r²SCAN+SOC run on monoclinic zirconium dioxide in P21/c, No. 14, hole carriers finished: thermoelectric power (TEP) at 600 K with doping of 1e+18 per cubic centimetre = 754 uV/K, thermoelectric power (TEP) at 600 K with doping of 1e+19 per cubic centimetre = 555 uV/K, thermoelectric power (TEP) at 600 K with doping of 1e+20 per cubic centimetre = 357 uV/K, thermoelectric power (TEP) at 600 K with doping of 1e+21 per cubic centimetre = 161 uV/K